Calculated properties

Ba<sub>2</sub>MoO<sub>5</sub> (space group Pna2<sub>1</sub>), (010) slab, against: GaAs; r2SCAN+U (remark: about 1.0 eV more on a face of like energy); surface semilocal IP: 4.04 eV; surface electron affinity E<sub>ea</sub> calculated with a semilocal XC functional: 0.87 eV
La<sub>16</sub>Ga<sub>8</sub>AsN<sub>23</sub> (space group P2), (10-1) slab; r2SCAN+rVV10 (remark: from the mean of two faces 0.4 eV apart); surface semilocal IP: 3.68 eV; surface electron affinity E<sub>ea</sub> calculated with a semilocal XC functional: 2.18 eV